Simulation summary

Task: estimate the r2SCAN+rVV10 result for thallium oxychloride (Pmmn).
Answer: proportion of oxygen p states at the valence band edge 81 %

Q: What does r2SCAN+rVV10 give for scandium oxysulfide (P6_3/mmc)?
A: The proportion of oxygen p states at the valence band edge is 8 %.